With HSE06 with spin–orbit coupling, we obtain for holes in the valence band of trigonal AlSiTe₃ (P3̄1m) a Seebeck coefficient S at T = 600 K and doping concentration 1e+18 cm⁻³ of 603 uV/K, a Seebeck coefficient S at T = 600 K and doping concentration 1e+19 cm⁻³ of 409 uV/K, a Seebeck coefficient S at T = 600 K and doping concentration 1e+20 cm⁻³ of 242 uV/K and a Seebeck coefficient S at T = 600 K and doping concentration 1e+21 cm⁻³ of 126 uV/K.